First-principles data

* AgZnInTe3 (Cm), Sn on In's site: r2SCAN+rVV10 with HSE06 band edges ZPL for capture of a valence-band hole (initial charge state 0) 0.65 eV, Franck–Condon relaxation energy on hole trapping by the 0 charge state 0.21 eV, mean energy of the phonons coupled to hole capture by a centre of charge 0 14 meV, lower-bound estimate of the Huang–Rhys parameter S for hole trapping in charge state 0 14.6, classical barrier ΔEb for non-radiative hole capture in the 0 charge state 0.24 eV, vertical emission energy for radiative hole capture by the 0 state 0.44 eV
* Lu₄N₂Te₂Se (C2/m): r2SCAN static dielectric constant κ 15.9
* SrNa₂GeS₄ (R3c): rev-vdW-DF2 ΔEf -1.26 eV/atom
* La-Co-Ru compound LaCoRu (Imma): r2SCAN mean La Bader volume 19.9 Å³, mean Co Bader volume 15.1 Å³, mean Ru Bader volume 19.7 Å³
* ytterbium molybdenum sulfide (YbMo₆S₈) (R-3): r2SCAN electric field gradient Vzz at Mo 3.38 ×10²¹ V/m², EFG asymmetry (Mo) 0.85, unsigned quadrupole coupling constant (QCC) of Mo 1.80 MHz, max. NQR freq. (Mo) 0.487 MHz
* MgPuBr4 (P2/m): r2SCAN+rVV10 hole effective mass along the b axis 3.5 m0
* calcium nitride (Ca₃N₂) (Ia-3), (111)-oriented surface: r2SCAN surface formation energy 0.78 J/m²
* BaRbPS₄ (Pnma): r2SCAN+rVV10 rate of change of the band gap with pressure -97.5 meV/GPa, theoretical bandgap volume deformation potential αV 2.33 eV, theoretical direct-gap volume deformation potential aV 2.18 eV, inverse volume compressibility 23.9 GPa
* NiCaBN (P4/nmm): r2SCAN imaginary part of the dielectric constant due to interband transitions at 3 eV 8.2, imaginary part of the dielectric constant due to interband transitions at 5 eV 4.2
* La-Pt-Al compound LaPt₂Al (P6₃/mmc): r2SCAN ρλ product along the least favorable axis 18.0 ×10⁻¹⁶ Ω m²
* Co-Pt-Cu-Al compound Co₂Pt₂CuAl (P4mm): EAM (force field) (remark: doubtful: it relaxed to a cell whose proportions differ from the given one's by over 8%) wavenumber of the lowest-lying optical phonon at the Brillouin zone centre (negative if imaginary) 61.49 1/cm
* potassium thallium rhenium bromide (KTl₂ReBr₈) (P2/m): r2SCAN+rVV10 saturation magnetization 0.059 T, DOS spin polarization at EF 98 %
* orthorhombic Ba₂SiO₄ (Pnma), La substitutional on Ba (LaBa), site 4c at 0.01 0.25 0.19: r2SCAN with HSE06 band edges (remark: further charges may be stable) number of unpaired spins in charge state +1 0.00, number of unpaired spins in charge state 0 1
* silver rhodium tin sulfide (AgRhSnS₄) (Imma), at 300 K: r2SCAN phononic part of the thermal conductivity 4.5 W/(m K), lattice thermal conductivity without isotope scattering 4.5 W/(m K), lattice thermal conductivity at a crystallite size of 100 nm 2.6 W/(m K), phonon thermal diffusivity 2.4 mm²/s, volumetric specific heat at constant volume 1.83 MJ/(m³ K), heat-capacity-weighted mean anharmonic linewidth relative to frequency (%) 1.4
* Zr3Co2Ru (P4/mmm): r2SCAN unscreened intraband plasma energy 4.22 eV, minimum unscreened ħω_p over polarizations 3.76 eV, lowest plasmon energy 13.88 eV, solar energy absorption of an opaque layer 47 %, fraction of daylight transmitted by a 10-nm-thick film 22 %, spectral extent of optical hyperbolicity 0.00 eV
* In5Sn3 (P4/mmm): HSE06 (remark: doubtful: it relaxed to a cell whose proportions differ from the given one's by over 8%) wavenumber of the lowest-lying optical phonon at the Brillouin zone centre (negative if imaginary) 19.12 1/cm
* bismuth sulfide (BiS₂) (P2₁): r2SCAN with spin–orbit coupling (remark: The undoped crystal's own electrons and holes change the coefficient by 10 μV/K or more up to 10¹⁸ per cm³ at 600 K and up to 10¹⁹ at 900 K, and the second set's often at heavier doping and lower temperature too. Those values, of which some even have their sign reversed, hang on the gap, and on giving electrons and holes the same relaxation time. r2SCAN usually makes a gap too narrow. HSE06 gives these bands a gap of 0.96 eV) undoped conductivity σ divided by scattering time τ at 600 K 0.0083 ×10¹⁸ per Ω m s, undoped conductivity σ divided by scattering time τ at 900 K 0.15 ×10¹⁸ per Ω m s
* Ca-Ni-Pd compound CaNi₂Pd (R-3m): r2SCAN ΔEf -0.27 eV/atom
* Nb4AgAu11 (Cm), far pair: PBEsol near-Fermi-level density of states (DOS, window half-width ≈ 0.4 eV) 0.543 states/eV per atom, pair binding energy (negative = bound) -0.396 eV
* BaCO₃ (Pmmn), N substitutional on O (NO), site 4e at 0.25 0.55 0.63: r2SCAN with HSE06 band edges ε(+1/0) − Ev 0.46 eV, Ec − ε(+1/0) 6.02 eV, ε(0/-1) − Ev 2.82 eV, Ec − ε(0/-1) 3.65 eV
* YMg3Ru (P21/m): r2SCAN (remark: elastically unstable) C44 -1.5 GPa, C55 9.9 GPa, C66 29.7 GPa, C15 11.8 GPa, C25 -0.8 GPa, C35 -5.4 GPa
* MnGeCl₄ (C2/m), 2D sheet, 1 layer: PET-OMat-S (machine-learned potential) (remark: doubtful: it includes the strain energy of another functional's geometry) ΔEf -1.12 eV/atom
* scandium vanadium silicide (Sc₃V₂Si₃) (P6₃/mcm): r2SCAN modulus of rigidity (G) 89 GPa, Young's modulus E 206 GPa
* HgZn3Se4 (Amm2): PBEsol (remark: without LO-TO splitting) highest-frequency Γ mode without LO–TO splitting 217 1/cm